[DFT (PBE)] monoclinic Al₃Ga₄InN₈ [No. 8]: unit cell volume = 378.3 Å³, number of formula units Z = 2, volume per atom = 11.82 Å³
[r2SCAN meta-GGA] tetragonal GaIn₃S₄ [No. 121]: unit cell volume = 392.8 Å³, number of formula units Z = 2, volume per atom = 24.55 Å³